Within r²SCAN, HfFe4B4 in #137 is found to have an E_hull of 230 meV atom⁻¹, a cohesion energy of 5.82 eV per atom, a Fermi-level density of states of 0.29 per eV per atom, an unenhanced Sommerfeld coefficient γ of 6.21 mJ/(mol K²), a theoretical density of 8.90 g/cc and a formation enthalpy with spin-orbit coupling of -0.288 eV per atom.
Within r²SCAN+U+rVV10, EuCr2F12 in #2 is found to have an E_hull of 45 meV atom⁻¹, a Fermi-level density of states of 0.44 per eV per atom, an unenhanced Sommerfeld coefficient γ of 15.5 mJ/(mol K²) and a theoretical density of 4.51 g/cc.
WRu2Zn in #225 was studied in r²SCAN, where its E_hull equals 0.0 meV atom⁻¹, its cohesion energy equals 5.68 eV per atom, its Fermi-level density of states equals 0.11 per eV per atom, its unenhanced Sommerfeld coefficient γ equals 1.08 mJ/(mol K²), its theoretical density equals 13.36 g/cc and its formation enthalpy with spin-orbit coupling equals -0.169 eV per atom.
Within r²SCAN, Sc5Se4S in #87 is found to have an E_hull of 36 meV atom⁻¹, a cohesion energy of 5.19 eV per atom, a Fermi-level density of states of 0.38 per eV per atom, an unenhanced Sommerfeld coefficient γ of 8.9 mJ/(mol K²) and a theoretical density of 4.78 g/cc.
Dy2Pt7In16 in Cmmm was studied in r²SCAN (remark: 4f levels left out), where its E_hull equals 8 meV atom⁻¹, its Fermi-level density of states equals 0.40 per eV per atom, its unenhanced Sommerfeld coefficient γ equals 23.8 mJ/(mol K²), its theoretical density equals 10.8 g/cc and its formation enthalpy with spin-orbit coupling equals -0.639 eV per atom.
PuSF in P4/nmm was studied in r²SCAN, where its E_hull equals 0.0 meV atom⁻¹, its cohesion energy equals 5.43 eV per atom, its Fermi-level density of states equals 0.18 per eV per atom, its unenhanced Sommerfeld coefficient γ equals 1.29 mJ/(mol K²), its theoretical density equals 9.26 g/cc and its formation enthalpy with spin-orbit coupling equals -3.020 eV per atom.
Within r²SCAN, Sc3AgZn8 in #160 is found to have an E_hull of 25 meV atom⁻¹, a cohesion energy of 2.55 eV per atom, a Fermi-level density of states of 0.47 per eV per atom, an unenhanced Sommerfeld coefficient γ of 13.4 mJ/(mol K²) and a theoretical density of 6.57 g/cc.
La2Au4InGe3 in #115 was studied in r²SCAN, where its E_hull equals 13 meV atom⁻¹, its cohesion energy equals 4.23 eV per atom, its Fermi-level density of states equals 0.37 per eV per atom, its unenhanced Sommerfeld coefficient γ equals 8.7 mJ/(mol K²), its theoretical density equals 10.68 g/cc and its formation enthalpy with spin-orbit coupling equals -0.689 eV per atom.
Within r²SCAN, Fe2NiPtN in P4/mmm is found to have an E_hull of 7 meV atom⁻¹, a cohesion energy of 5.11 eV per atom, a Fermi-level density of states of 0.52 per eV per atom, an unenhanced Sommerfeld coefficient γ of 6.10 mJ/(mol K²), a theoretical density of 11.19 g/cc and a formation enthalpy with spin-orbit coupling of -0.209 eV per atom.
Within r²SCAN, Y3Mg2 in R-3c is found to have an E_hull of 97 meV atom⁻¹, a cohesion energy of 3.15 eV per atom, a Fermi-level density of states of 1.00 per eV per atom, an unenhanced Sommerfeld coefficient γ of 11.75 mJ/(mol K²) and a theoretical density of 3.58 g/cc.
Ba3Ca2Ag4 in #12 was studied in r²SCAN, where its E_hull equals 59 meV atom⁻¹, its cohesion energy equals 2.62 eV per atom, its Fermi-level density of states equals 0.71 per eV per atom, its unenhanced Sommerfeld coefficient γ equals 15.12 mJ/(mol K²) and its theoretical density equals 4.79 g/cc.
Within r²SCAN, Eu2Si in #62 is found to have an E_hull of 0.0 meV atom⁻¹, a cohesion energy of 3.54 eV per atom, a Fermi-level density of states of 0.26 per eV per atom, an unenhanced Sommerfeld coefficient γ of 1.86 mJ/(mol K²) and a theoretical density of 6.29 g/cc.